According to PBEsol, zinc-blende GaP has a volume of the conventional unit cell of 160.6 Å³ and a number of atoms in the cell of 8.
According to HSE06, intermetallic Ni2Cd3 [P-3m1] has a volume of the conventional unit cell (5 atoms) of 87.69 Å³.
According to PET-OMAD-S+D3(BJ) (machine-learned potential), the indium aluminum arsenide In3Al2As5 [Imm2] has a volume of the conventional unit cell (20 atoms) of 502.8 Å³ and a volume per atom of 25.14 Å³.
According to r²SCAN+rVV10, intermetallic MnRhAl2 [I4/mmm] has a volume of the conventional unit cell (Z = 2) of 108.3 Å³ and a volume per atom of 13.54 Å³.